{"formula": "Ba₃MnTi₂O₉", "sg": "P6₃mc", "xc": "r²SCAN+U", "isochoric specific heat at 298 K [J/(g K)]": 0.422}
{"formula": "Li₂NiO₃", "sg": "C2/m", "xc": "r²SCAN+U", "isochoric specific heat at 298 K [J/(g K)]": 0.869}